DFT results

[AMSET without the carriers' screening of phonons (r2SCAN's bands fitted to HSE06's, with spin-orbit coupling)] CsGa5Te8 (I-4m2), temperature: 600, bands: hse06, carriers: holes, doping: 19: AMSET-calculated hole mobility μ_h at 600 K = 6 cm²/Vs, AMSET hole mobility along the second-best axis at 600 K = 6 cm²/Vs, ratio of POP to total scattering rate for holes in the pristine crystal at T = 600 K = 93 %, hole POP scattering rate at 600 K (undoped crystal) = 209.3 per ps, AMSET carrier mobility at a p-type doping level of 10¹⁹ cm⁻³ and T = 600 K = 6 cm²/Vs, AMSET electrical conductivity at 600 K for a hole concentration of 10¹⁹ cm⁻³ = 9 S/cm
[r2SCAN+rVV10] Cs3PtP2 (C2/c, No. 15): reflectance at 450 nm = 23 %, reflectance at 550 nm = 30 %, reflectance at 633 nm = 28 %, reflectance at 650 nm = 27 %